First-principles data

[PBEsol] CdBaOSe (space group P6_3mc): volume of the conventional unit cell (Z = 2) = 197.4 Å³, volume per atom = 24.68 Å³
[MACE-MPA-0 (machine-learned potential)] Sn2GeSi2 (space group R3m): volume of the conventional unit cell (hexagonal axes) = 790.4 Å³, number of formula units Z = 6
[rVV10] ScBN2 (space group Amm2): unit cell volume = 277.3 Å³, number of formula units Z = 6, volume per atom = 11.56 Å³
[WC] Cr-Ru-Al compound Cr2Ru3Al (space group P4/mmm): unit cell volume (6 atoms) = 77.46 Å³
[r²SCAN] Y-Ni-Cd compound Y11Ni6Cd2 (space group Cm): unit cell volume = 894.9 Å³, number of atoms in the cell = 38, volume per atom = 23.55 Å³
[r2SCAN+rVV10] strontium tin nitride Sr3SnN (space group Cmmm): volume of the conventional unit cell = 558.6 Å³, number of formula units Z = 4
[PBE+D3(BJ)] PbSi5C6 (space group P31m): unit-cell volume = 136.5 Å³, number of atoms in the cell = 12
[r²SCAN] Eu-Ag-Ga compound EuAg4Ga (space group P-6m2): cell volume V = 125.0 Å³, number of formula units Z = 1